Simulation summary

Crystal; Space group; System; Method; Result
InHCl; No. 71; lattice fixed to that of InHBr; PBEsol; "average electronic part of the relative permittivity 4.157; polarization-averaged long-wavelength refractive index 2.039"
Ra2PbThO6; No. 148; -; r²SCAN; "minimum lead–oxygen bond distance d_min 2.19 Å; minimum thorium–oxygen bond distance d_min 2.29 Å; minimum radium–oxygen bond distance d_min 2.90 Å"
Zr3C2; No. 164; -; r²SCAN; "largest atomic magnetic moment 0.07 Bohr magnetons; magnetic polarization J 0.00 T; abs((N_↑ − N_↓)/(N_↑ + N_↓)) at E_F 0.00 %; energy by which FM order is favored over the best competing order -6.1 meV per magnetic atom"
Ra2ScUO6; No. 225; -; r2SCAN+U shifted to the HSE06 gap; "long-wavelength refractive index 2.04; high-frequency dielectric constant 4.16; n(589 nm) 2.08; V_d 37; direct absorption onset at α = 1 μm⁻¹ 5.34 eV; computed excess of the optical onset over the energy gap 1.31 eV"